r²SCAN predicts that Y<sub>3</sub>VC<sub>2</sub>N<sub>2</sub> (P6<sub>3</sub>/mmc) has a cell volume V of 213.9 Å³ and a number of atoms in the cell of 16.